r2SCAN+rVV10 run on film of SiC (100) (F-43m) on YInO3 (10-10) finished: shortest distance across = 1.64 Å
r2SCAN+rVV10 run on film of TiAl3 (112) on CaCO3 (10-14) finished: shortest distance across = 1.93 Å, interface dipole = 1.31 eV